Calculated properties

As measured, SiO2 (phase not stated) has a formation enthalpy of -910.9 kJ/mol, or -3.147 eV/atom (298.15 K, solid). Calculations on orthorhombic silicon(IV) oxide (Cmcm) with DFT-r2SCAN yield an E_form of -3.00 eV per atom.
Calculations on the (001) surface of Zn2Si2SbP3 (C2) with DFT-r2SCAN yield an E_vac − E_VBM of 5.01 eV.
With DFT-r2SCAN, we obtain for trigonal TiNb3V8 (P3m1) a plasma frequency along the a axis of 2.5 eV and a ħω_p,c of 2.3 eV.
Calculations on tetragonal VCu2 (I4/mmm) with DFT-r2SCAN yield an E_form of 0.06 eV per atom.
Calculations on tetragonal CdMnAl4Se8 (P-4) with DFT-r2SCAN yield a D_calc of 4.20 g/cm³, a decomposition energy ΔEd (compound minus competing phases) of 1 meV atom⁻¹ and an E_coh per atom of 3.77 eV per atom.
In the lab, Ir (Fm-3m) shows a work function of 5.6 eV. With optPBE-vdW, we obtain for a (0001)-oriented hexagonal iridium surface (P6_3/mmc) (11.1 Å film) a work function of 5.77 eV.
Calculations on Lu3Mg2AlTi2O12 (I41/acd) with DFT-r2SCAN yield a D_calc of 6.43 g/cm³, a decomposition energy ΔEd (compound minus competing phases) of 31 meV atom⁻¹ and an E_coh per atom of 6.64 eV per atom.
Calculations on a freestanding sheet of zirconium(I) chloride with SOGGA yield a work function of 4.38 eV.
With RPA+ on r2SCAN's orbitals, we obtain for interstitial aluminum diffusion in wurtzite zinc monoxide (q = +3) (remark: In r2SCAN a form with the displaced host atom further from the guest, or the host further rearranged, lies up to 0.3 eV below the lowest compact form; this method missed its lab check) a migration barrier in the (0 0 1) plane of 1.70 eV.
With r2SCAN + spin-orbit coupling, we obtain for Rb2CaH4 (I4/mmm) a r2SCAN Eg w/ SOC of 3.77 eV.
With MACE-MPA-0 (machine-learned potential), we obtain for Pt4NiAu (P4/mmm) a volume per atom of 15.3 Å³ per atom.
With DFT-r2SCAN, we obtain for tetragonal MgTiZn2 (P4/mmm) a bare intraband plasma frequency ħω_p of 4.80 eV, a minimum unscreened plasma energy over polarizations of 4.26 eV, a ħω of the lowest plasmon of 13.80 eV, a solar-weighted absorptance of an optically thick sample of 42 %, a daylight transmission at 10 nm thickness of 19 % and a width of the photon-energy range with hyperbolic dispersion of 0.00 eV.
Calculations on monoclinic Nb5N2 (P2_1) with DFT-r2SCAN yield a volume per atom of 14.2 Å³ per atom.
With r2SCAN+rVV10, we obtain for monoclinic MnHfSe4 (P2/m) a Mn RMS displacement per axis at 0 K of 0.044 Å, a Hf RMS displacement per axis at 0 K of 0.037 Å and a Se RMS displacement per axis at 0 K of 0.042 Å.
Calculations on trigonal SnSeS (P3m1) (3 + 3 superlattice) with rVV10 yield a volume per atom of 25.3 Å³ per atom.
Calculations on monoclinic Na3Y2PuSe6 (C2/m) with DFT-HSE06 yield a calculated band gap Eg of 2.45 eV.
With r2SCAN+rVV10, we obtain for monoclinic KLaSiS4 (P2_1/m) (remark: has imaginary modes; without LO-TO splitting) a top zone-centre optical mode of 566 cm-1.
Calculations on tetragonal YCo2P2 (I4/mmm) (-2.4% biaxial strain in the (100) plane) with DFT-PBEsol yield a calculated band gap Eg of 0.00 eV.
Calculations on orthorhombic Ag4Zn3In (Immm) with DFT-r2SCAN yield a (ρλ)_max (worst transport axis) of 16.0 ×10⁻¹⁶ Ω m².
Calculations on triclinic C8H9NO5S (P-1) with r2SCAN+rVV10 yield a N 2p electron count per atom (filled states) of 3.6, a N 2p-band center vs. VBM (occupied states) of -4.75 eV, a S 3p electron count per atom (filled states) of 3.8 and a S 3p-band center vs. VBM (occupied states) of -2.55 eV.
With rSCAN, we obtain for trigonal AlAsSiSe (P3m1) a calculated smallest valence-to-conduction band gap at the same k-point of 2.060 eV.
Calculations on rhombohedral nickel(III) fluoride (R-3c) with BLYP yield a volume per atom of 11.5 Å³ per atom.
Calculations on Pnma NiGe(001) on Fm-3m BaO(100) with r2SCAN+rVV10 with HSE06 band edges (remark: this method failed a lab check: a barrier's change between two metals on one substrate) yield an n-type barrier height of 0.85 eV and a p-type barrier height of 2.38 eV.
With DFT-r2SCAN, we obtain for tetragonal La2HgGe2 (P4/mbm) an ε2^inter(3 eV) of 13 and an ε2^inter(5 eV) of 8.3.